Calculated properties

We ran r2SCAN+rVV10 on Ba3GaS4Cl (space group Pnma) and found that its shear modulus is 22.2 GPa, its Young's modulus is 57.3 GPa, its Poisson ratio is 0.29, its density is 4.34 g/cm³, its hydrostatic bulk modulus is 45.1 GPa and its universal anisotropy index is 0.17. We ran r2SCAN+rVV10 on tetragonal Y₅AsTe₄ (space group I4/mmm) and found that its shear modulus is 36.4 GPa, its Young's modulus is 92.5 GPa, its Poisson ratio is 0.27, its density is 6.09 g/cm³, its hydrostatic bulk modulus is 66.6 GPa and its universal anisotropy index is 1.2. When pyrochlore samarium digermanate is calculated with r²SCAN, the shear modulus is 114 GPa and the Young's modulus is 291 GPa. When tetragonal BaGeP₂ (space group I4̄2d) is calculated with r2SCAN+rVV10, the shear modulus is 26.8 GPa, the Young's modulus is 68.9 GPa, the Poisson ratio is 0.29, the density is 4.42 g/cm³, the hydrostatic bulk modulus is 49.1 GPa and the universal anisotropy index is 0.44. We ran r²SCAN on cubic Ti₆PtPb (space group Pm3̄) and found that its shear modulus is 71 GPa and its Young's modulus is 181 GPa. When NiIr2Pt (space group P4mm) is calculated with r²SCAN, the shear modulus is 154 GPa, the Young's modulus is 391 GPa, the Poisson ratio is 0.27, the density is 19.5 g/cm³, the hydrostatic bulk modulus is 281 GPa and the universal anisotropy index is 0.31. When cubic CrMn (space group Pm3̄m) is calculated with r²SCAN, the shear modulus is 61 GPa and the Young's modulus is 147 GPa. We ran r²SCAN on tetragonal Sr₂MgGa₃Ge₄ (space group P4̄m2) and found that its shear modulus is 21.9 GPa, its Young's modulus is 58.1 GPa, its Poisson ratio is 0.33, its density is 5.22 g/cm³, its hydrostatic bulk modulus is 55.8 GPa and its universal anisotropy index is 1.6. When orthorhombic BaZnTe₂O₇ (space group Ama2) is calculated with r²SCAN, the shear modulus is 43.5 GPa, the Young's modulus is 112 GPa, the Poisson ratio is 0.29, the density is 6.03 g/cm³, the hydrostatic bulk modulus is 79.8 GPa and the universal anisotropy index is 1.4. We ran r²SCAN on tetragonal Hf₃Al₂ (space group P4₂/mnm) and found that its shear modulus is 75.6 GPa, its Young's modulus is 188 GPa, its Poisson ratio is 0.24, its density is 10 g/cm³, its hydrostatic bulk modulus is 122 GPa and its universal anisotropy index is 0.40. Measurements on Hf3Al2 (P42/mnm) find a density of 9.941 g/cm³ (X-ray). We ran r²SCAN on trigonal MgZn₄S₅ (space group P3m1) and found that its shear modulus is 31 GPa and its Young's modulus is 81 GPa. When TiCoIrSn (space group F-43m) is calculated with r²SCAN, the shear modulus is 71.8 GPa, the Young's modulus is 192 GPa, the Poisson ratio is 0.34, the density is 11.4 g/cm³, the hydrostatic bulk modulus is 196 GPa and the universal anisotropy index is 1.4. We ran r2SCAN+rVV10 on rhombohedral CsYbS₂ (space group R3̄m) and found that its shear modulus is 26.8 GPa, its Young's modulus is 67.2 GPa, its Poisson ratio is 0.25, its density is 5.50 g/cm³, its hydrostatic bulk modulus is 45.2 GPa and its universal anisotropy index is 0.69. We ran r²SCAN on rhombohedral metallic rhodium (Rh) (space group R3̄m) and found that its shear modulus is 128 GPa, its Young's modulus is 334 GPa, its Poisson ratio is 0.30, its density is 12.4 g/cm³, its hydrostatic bulk modulus is 282 GPa and its universal anisotropy index is 0.32. As measured, Rh (Fm-3m) has a shear modulus of 154.2 GPa, a Young's modulus of 372 GPa (298 K) and a Poisson's ratio of 0.27. As measured, Rh (fcc, Fm-3m) has a density of 12.45 g/cm³ and a bulk modulus of 276 GPa. When Y3Pd2Zn3 (space group P-62m) is calculated with r²SCAN, the shear modulus is 23.5 GPa, the Young's modulus is 63.9 GPa, the Poisson ratio is 0.36, the density is 6.70 g/cm³, the hydrostatic bulk modulus is 76.9 GPa and the universal anisotropy index is 0.34. We ran r²SCAN on Y4GaPSe2 (space group P2/m) and found that its shear modulus is 47.7 GPa, its Young's modulus is 118 GPa, its Poisson ratio is 0.24, its density is 5.24 g/cm³, its hydrostatic bulk modulus is 74.1 GPa and its universal anisotropy index is 0.72. We ran r2SCAN+rVV10 on C12H6N4O2Zn (space group Pc) and found that its shear modulus is 9.9 GPa, its Young's modulus is 26.1 GPa, its Poisson ratio is 0.32, its density is 1.94 g/cm³, its hydrostatic bulk modulus is 19.4 GPa and its universal anisotropy index is 3.9. When Ca2MgAu4Zn3 (space group P-4m2) is calculated with r²SCAN, the shear modulus is 12.5 GPa, the Young's modulus is 35.4 GPa, the Poisson ratio is 0.42, the density is 8.80 g/cm³, the hydrostatic bulk modulus is 67.5 GPa and the universal anisotropy index is 1.7. When orthorhombic RuAsP (space group Pmn2₁) is calculated with r²SCAN, the shear modulus is 134 GPa, the Young's modulus is 321 GPa, the Poisson ratio is 0.20, the density is 7.30 g/cm³, the hydrostatic bulk modulus is 177 GPa and the universal anisotropy index is 0.45. When RuAsP (loellingite, Pnnm) is measured, the density is 7.41 g/cm³ (298 K). When tetragonal RbCdAs (space group P4/nmm) is calculated with r2SCAN+rVV10, the shear modulus is 16 GPa and the Young's modulus is 40 GPa. We ran r²SCAN on NiPdCuGa (space group I-4m2) and found that its shear modulus is 60.4 GPa, its Young's modulus is 163 GPa, its Poisson ratio is 0.35, its density is 9.85 g/cm³, its hydrostatic bulk modulus is 181 GPa and its universal anisotropy index is 1.1. We ran r²SCAN on tetragonal Hf₉HgPb₂ (space group P4/mmm) and found that its shear modulus is 57 GPa and its Young's modulus is 146 GPa. When cubic NbMo₂Re (space group F4̄3m) is calculated with r²SCAN, the shear modulus is 135 GPa and the Young's modulus is 348 GPa. We ran r²SCAN on monoclinic SrAg₂SiSe₂S₂ (space group C2) and found that its shear modulus is 17.0 GPa, its Young's modulus is 45.4 GPa, its Poisson ratio is 0.33, its density is 4.87 g/cm³, its hydrostatic bulk modulus is 42.9 GPa and its universal anisotropy index is 0.62. When cubic Sc₂InAl (space group Fm3̄m) is calculated with r²SCAN, the shear modulus is 33 GPa and the Young's modulus is 86 GPa. We ran r²SCAN on Sr2IrPt3Ge4 (space group P-4m2) and found that its shear modulus is 45.2 GPa, its Young's modulus is 120 GPa, its Poisson ratio is 0.33, its density is 10.7 g/cm³, its hydrostatic bulk modulus is 117 GPa and its universal anisotropy index is 0.51. We ran r2SCAN+rVV10 on monoclinic Cd₂Sn₂As₃P (space group C2) and found that its shear modulus is 27 GPa and its Young's modulus is 70 GPa. We ran r2SCAN+D4 on monoclinic TiSeBr (space group P2₁/m) and found that its shear modulus is 20 GPa and its Young's modulus is 47 GPa. When hexagonal Ba₃TaN₃Cl₂ (space group P6₃cm) is calculated with r²SCAN, the shear modulus is 29.7 GPa, the Young's modulus is 76.2 GPa, the Poisson ratio is 0.28, the density is 5.57 g/cm³, the hydrostatic bulk modulus is 58.2 GPa and the universal anisotropy index is 0.10. When cubic KSr₃Ta₄O₁₂ (space group Im3̄) is calculated with r²SCAN, the shear modulus is 103 GPa and the Young's modulus is 261 GPa. When orthorhombic CeMoO₃ (space group Pnma) is calculated with r2SCAN+U, the shear modulus is 69 GPa and the Young's modulus is 184 GPa. When hexagonal SrNiCuSi (space group P6₃mc) is calculated with r²SCAN, the shear modulus is 38.1 GPa, the Young's modulus is 98.5 GPa, the Poisson ratio is 0.29, the density is 5.23 g/cm³, the hydrostatic bulk modulus is 75.9 GPa and the universal anisotropy index is 2.5.